DFT results

According to r2SCAN, Zn₄OS₃ [P-43m, no. 215] (T/K = 300) has a lattice thermal conductivity of 21 W/(m K), an isotopically pure lattice thermal conductivity of 22 W/(m K), a lattice thermal conductivity in 100 nm grains of 7.3 W/(m K), a lattice thermal diffusivity of 10 mm²/s, an isochoric heat capacity of 2.11 MJ/(m³ K) and a heat capacity weighted anharmonic linewidth percent of frequency of 2.3.
According to r2SCAN, delta1-lithium zinc phosphate (T/K = 300) has a lattice thermal conductivity of 7.3 W/(m K), an isotopically pure lattice thermal conductivity of 7.4 W/(m K), a lattice thermal conductivity in 100 nm grains of 3.9 W/(m K), a lattice thermal diffusivity of 3.1 mm²/s, an isochoric heat capacity of 2.34 MJ/(m³ K) and a heat capacity weighted anharmonic linewidth percent of frequency of 1.8.
At the r2SCAN level, SrTi(PO4)2 [C2/c] (at 300 K) shows a lattice thermal conductivity of 2.6 W/(m K), an isotopically pure lattice thermal conductivity of 2.7 W/(m K), a lattice thermal conductivity in 100 nm grains of 2.2 W/(m K), a lattice thermal diffusivity of 1.3 mm²/s, an isochoric heat capacity of 2.11 MJ/(m³ K) and a heat capacity weighted anharmonic linewidth percent of frequency of 2.4.
At the r2SCAN+U level, chromium vanadium oxide (Cr₂VO₅) [I4₁/amd, no. 141] (T/K = 600) shows a lattice thermal conductivity of 7.2 W/(m K), an isotopically pure lattice thermal conductivity of 7.2 W/(m K), a lattice thermal conductivity in 100 nm grains of 5.8 W/(m K), a lattice thermal diffusivity of 2.3 mm²/s, an isochoric heat capacity of 3.18 MJ/(m³ K) and a heat capacity weighted anharmonic linewidth percent of frequency of 3.4.
According to r2SCAN+rVV10, Cu2(OH)3Cl [P21/m] (at 300 K) has a lattice thermal conductivity of 4.5 W/(m K), an isotopically pure lattice thermal conductivity of 4.6 W/(m K), a lattice thermal conductivity in 100 nm grains of 3.5 W/(m K), a lattice thermal diffusivity of 1.9 mm²/s and an isochoric heat capacity of 2.43 MJ/(m³ K).
According to r2SCAN+rVV10, zirconium tungstate [C2/m, no. 12] (T/K = 300) has a lattice thermal conductivity (a) of 3.9 W/(m K), a lattice thermal conductivity (b) of 3.9 W/(m K) and a lattice thermal conductivity (c) of 2.0 W/(m K). Experiment gives ZrW2O8 (P213) a thermal conductivity of 0.8 W/(m K) (298 K).
At the r2SCAN level, Cd₂OS [Cm, no. 8] (T/K = 300) shows a lattice thermal conductivity of 4.1 W/(m K), an isotopically pure lattice thermal conductivity of 4.2 W/(m K), a lattice thermal conductivity in 100 nm grains of 2.9 W/(m K), a lattice thermal diffusivity of 2.2 mm²/s, an isochoric heat capacity of 1.84 MJ/(m³ K) and a heat capacity weighted anharmonic linewidth percent of frequency of 1.6.
According to r2SCAN, cadmium zinc oxide (CdZnO₂) [P-4m2, no. 115] (T/K = 300) has a lattice thermal conductivity of 16 W/(m K), an isotopically pure lattice thermal conductivity of 17 W/(m K), a lattice thermal conductivity in 100 nm grains of 10 W/(m K), a lattice thermal diffusivity of 6.6 mm²/s, an isochoric heat capacity of 2.48 MJ/(m³ K) and a heat capacity weighted anharmonic linewidth percent of frequency of 1.1.
At the r2SCAN+rVV10 level, barium gallium aluminum telluride (BaGaAlTe₄) [P4/nbm, no. 125] (T/K = 600) shows a lattice thermal conductivity (a) of 0.76 W/(m K), a lattice thermal conductivity (b) of 0.76 W/(m K) and a lattice thermal conductivity (c) of 1.2 W/(m K).
According to r2SCAN+rVV10, yttrium thiophosphate [P-1, no. 2] (T/K = 300) has a lattice thermal conductivity of 2.3 W/(m K), an isotopically pure lattice thermal conductivity of 2.3 W/(m K), a lattice thermal conductivity in 100 nm grains of 1.7 W/(m K), a lattice thermal diffusivity of 1.6 mm²/s, an isochoric heat capacity of 1.50 MJ/(m³ K) and a heat capacity weighted anharmonic linewidth percent of frequency of 1.8.
According to r2SCAN, BaSr3Si2 [Pmc21] (at 600 K) has a lattice thermal conductivity of 0.59 W/(m K), an isotopically pure lattice thermal conductivity of 0.59 W/(m K), a lattice thermal conductivity in 100 nm grains of 0.53 W/(m K), a lattice thermal diffusivity of 0.50 mm²/s, an isochoric heat capacity of 1.18 MJ/(m³ K) and a heat capacity weighted anharmonic linewidth percent of frequency of 5.6.
At the r2SCAN+rVV10 level, strontium calcium telluride (SrCa₂Te₃) [Immm, no. 71] (T/K = 300) shows a lattice thermal conductivity of 7.1 W/(m K), an isotopically pure lattice thermal conductivity of 7.2 W/(m K), a lattice thermal conductivity in 100 nm grains of 4.1 W/(m K), a lattice thermal diffusivity of 5.9 mm²/s, an isochoric heat capacity of 1.19 MJ/(m³ K) and a heat capacity weighted anharmonic linewidth percent of frequency of 1.3.
According to r2SCAN+rVV10, HgIn4P4S [R3m] (at 600 K) has a lattice thermal conductivity of 2.0 W/(m K), an isotopically pure lattice thermal conductivity of 2.0 W/(m K), a lattice thermal conductivity in 100 nm grains of 1.7 W/(m K), a lattice thermal diffusivity of 1.3 mm²/s, an isochoric heat capacity of 1.58 MJ/(m³ K) and a heat capacity weighted anharmonic linewidth percent of frequency of 4.6.
According to r2SCAN+U, aluminum chromium oxide (Al₂CrO₅) [C2/c, no. 15] (T/K = 600) has a lattice thermal conductivity of 7.3 W/(m K), an isotopically pure lattice thermal conductivity of 7.3 W/(m K), a lattice thermal conductivity in 100 nm grains of 5.8 W/(m K), a lattice thermal diffusivity of 1.8 mm²/s, an isochoric heat capacity of 4.07 MJ/(m³ K) and a heat capacity weighted anharmonic linewidth percent of frequency of 2.7.
At the r2SCAN level, strontium tantalum fluoride (SrTaF₇) [P2₁/m, no. 11] (T/K = 300) shows a lattice thermal conductivity (a) of 1.1 W/(m K), a lattice thermal conductivity (b) of 1.1 W/(m K) and a lattice thermal conductivity (c) of 1.2 W/(m K).
According to r2SCAN+U, titanium vanadium oxide (TiV₂O₆) [Cm, no. 8] (T/K = 300) has a lattice thermal conductivity (a) of 6.6 W/(m K), a lattice thermal conductivity (b) of 11 W/(m K) and a lattice thermal conductivity (c) of 9.3 W/(m K).